| crystal | symmetry | functional | result |
|---|---|---|---|
| AlB$_{5}$N$_{4}$P$_{2}$ | Amm2 | MACE-MPA-0+D3(BJ) (machine-learned potential) | volume of the conventional unit cell (Z = 2) 273.6 Å³ |
| Cd$_{4}$SeTe$_{3}$ | Amm2 | r²SCAN | volume of the conventional unit cell 537.3 Å³; number of atoms in the cell 16; volume per atom 33.58 Å³ |